ordered Ga0.2Al0.8P (space group Imm2) was studied in r2SCAN (remark: signs depend on the cell's orientation), where its Pockels coefficient (r13) equals -0.94 pm/V, its Pockels coefficient (r51) equals -0.90 pm/V, its Pockels coefficient (r42) equals 0.87 pm/V, its Pockels coefficient (r23) equals 0.87 pm/V and its Pockels coefficient (r33) equals -0.04 pm/V.

Cd4Te3Se (space group R3m) was studied in r2SCAN and r2SCAN+rVV10 (remark: signs depend on the cell's orientation), where its Pockels coefficient (r33) equals 6.20 pm/V, its Pockels coefficient (r22) equals 3.99 pm/V, its Pockels coefficient (r13) equals -2.43 pm/V and its Pockels coefficient (r51) equals -2.36 pm/V.